Simulation summary

melilite-type Eu$_{2}$Be$_{2}$SiO$_{7}$
functional: r2SCAN shifted to the HSE06 gap
RI at 589 nm (polarization ⊥ c): 1.94
n$_{c}$(589 nm): 1.82

C$_{24}$H$_{24}$CuN$_{6}$O$_{14}$S$_{2}$ (space group P$\bar{1}$)
functional: r2SCAN+rVV10 shifted to the HSE06 gap
principal refractive index at 589 nm (31° from a): 1.66
principal index of refraction at λ = 589 nm with vibration direction 35° from c: 1.78
n (λ = 589 nm, E at 29° to b): 1.89

cesium calcium chloride Cs$_{2}$CaCl$_{4}$ (space group I4/mmm)
functional: r2SCAN+rVV10 shifted to the HSE06 gap
RI at 589 nm (polarization ⊥ c): 1.63
n$_{c}$(589 nm): 1.64

rubidium strontium tantalum oxide Rb$_{3}$Sr$_{2}$TaO$_{6}$ (space group C2/m)
functional: r2SCAN shifted to the HSE06 gap
n(589 nm, E ⊥ ab): 1.85
a-axis refractive index at 589 nm: 1.88
index of refraction for b-polarized light (589 nm): 1.88

lithium technetium hydride Li$_{4}$TcH$_{6}$ (space group C2/c)
functional: r2SCAN shifted to the HSE06 gap
index of refraction for b-polarized light (589 nm): 2.12
principal index of refraction at λ = 589 nm with vibration direction 12° from c: 1.79
principal refractive index at 589 nm (13° from a): 2.06

potassium lithium platinum oxide K$_{3}$LiPtO$_{4}$ (space group C2/c)
functional: r2SCAN shifted to the HSE06 gap
index of refraction for b-polarized light (589 nm): 1.91
principal index of refraction at λ = 589 nm with vibration direction 10° from c: 2.01
principal refractive index at 589 nm (24° from a): 2.47

cesium bismuth oxide CsBiO$_{2}$ (space group C2/c)
functional: r2SCAN shifted to the HSE06 gap
index of refraction for b-polarized light (589 nm): 1.93
index of refraction at 589 nm approximately perpendicular to the bc-plane: 1.98
principal index of refraction at λ = 589 nm with vibration direction 5° from c: 2.11

Ag$_{2}$SnGeS$_{4}$ (space group Pmn2$_{1}$)
functional: r2SCAN shifted to the HSE06 gap
a-axis refractive index at 589 nm: 3.83
index of refraction for b-polarized light (589 nm): 2.77
n$_{c}$(589 nm): 2.89

KGaAs$_{2}$O$_{7}$ (space group P$\bar{1}$)
functional: r2SCAN shifted to the HSE06 gap
n (λ = 589 nm, E at 51° to b): 1.71
principal refractive index at 589 nm (40° from a): 1.71
n (λ = 589 nm, E at 47° to b): 1.74

U$_{2}$S$_{3}$I$_{2}$ (space group C2/m)
functional: r2SCAN+rVV10 shifted to the HSE06 gap
index of refraction for b-polarized light (589 nm): 2.77
principal refractive index at 589 nm (4° from a): 2.93
n (λ = 589 nm, E nearly ⊥ ab): 3.38

sodium cerium yttrium oxide Na$_{2}$CeYO$_{4}$ (space group P2/m)
functional: r2SCAN+U shifted to the HSE06 gap
refractive index n at 589 nm for polarisation normal to (100): 1.79
n$_{c}$(589 nm): 1.91
index of refraction for b-polarized light (589 nm): 1.92

cesium copper thorium telluride Cs$_{2}$Cu$_{2}$ThTe$_{4}$ (space group C2/m)
functional: r2SCAN+rVV10 shifted to the HSE06 gap
n(589 nm, E ⊥ ab): 2.75
index of refraction for b-polarized light (589 nm): 3.18
a-axis refractive index at 589 nm: 3.36

BiCuP$_{2}$Se$_{6}$ (space group R$\bar{3}$)
functional: r2SCAN+rVV10 shifted to the HSE06 gap
RI at 589 nm (polarization ⊥ c): 3.68
n$_{c}$(589 nm): 3.02

lithium strontium neptunium selenide Li$_{2}$SrNpSe$_{4}$ (space group P2/m)
functional: r2SCAN shifted to the HSE06 gap
principal index of refraction at λ = 589 nm with vibration direction 55° from c: 2.65
index of refraction for b-polarized light (589 nm): 2.88
principal refractive index at 589 nm (34° from a): 2.94

rubidium thallium bismuth oxide Rb$_{2}$TlBiO$_{4}$ (space group I$\bar{4}$)
functional: r2SCAN shifted to the HSE06 gap + spin-orbit coupling
RI at 589 nm (polarization ⊥ c): 3.00
n$_{c}$(589 nm): 2.89

strontium tungsten nitride Sr$_{3}$WN$_{4}$ (space group C2/c)
functional: r2SCAN shifted to the HSE06 gap
n$_{c}$(589 nm): 2.29
refractive index n at 589 nm for polarisation normal to (100): 2.29
index of refraction for b-polarized light (589 nm): 2.32

KDy(C$_{2}$O$_{4}$)(SO$_{4}$)·H$_{2}$O (space group P2$_{1}$/c)
functional: r2SCAN+rVV10 shifted to the HSE06 gap
principal refractive index at 589 nm (4° from a): 1.64
index of refraction for b-polarized light (589 nm): 1.66
n (λ = 589 nm, E nearly ⊥ ab): 1.68

MgSb$_{2}$Te$_{4}$ (space group C2/m)
functional: r2SCAN+rVV10 shifted to the HSE06 gap
n$_{c}$(589 nm): 4.91
index of refraction for b-polarized light (589 nm): 5.37
refractive index n at 589 nm for polarisation normal to (100): 6.03

Nb$_{2}$P$_{4}$O$_{15}$ (space group P2$_{1}$)
functional: r2SCAN shifted to the HSE06 gap
index of refraction at 589 nm approximately perpendicular to the bc-plane: 1.68
principal index of refraction at λ = 589 nm with vibration direction 7° from c: 1.73
index of refraction for b-polarized light (589 nm): 1.74

RbAgYCl5 (space group C2/c)
functional: r2SCAN+rVV10 shifted to the HSE06 gap
principal refractive index at 589 nm (33° from a): 1.72
principal index of refraction at λ = 589 nm with vibration direction 50° from c: 1.75
index of refraction for b-polarized light (589 nm): 1.76

PbAl2O5 (space group Cmcm)
functional: r2SCAN shifted to the HSE06 gap
a-axis refractive index at 589 nm: 1.92
index of refraction for b-polarized light (589 nm): 1.97
n$_{c}$(589 nm): 2.18

LaEuAl3O7 (space group P21)
functional: r2SCAN shifted to the HSE06 gap
a-axis refractive index at 589 nm: 1.82
index of refraction for b-polarized light (589 nm): 1.85
n$_{c}$(589 nm): 1.88

thallium lead zirconium selenide Tl$_{2}$PbZrSe$_{4}$ (space group C2/c)
functional: r2SCAN+rVV10 shifted to the HSE06 gap
n (λ = 589 nm, E nearly ⊥ ab): 3.89
principal refractive index at 589 nm (5° from a): 4.00
index of refraction for b-polarized light (589 nm): 4.04

C8H14O4 (space group P1)
functional: r2SCAN+rVV10 shifted to the HSE06 gap
principal index of refraction at λ = 589 nm with vibration direction 24° from c: 1.55
n (λ = 589 nm, E at 51° to b): 1.58
principal refractive index at 589 nm (24° from a): 1.62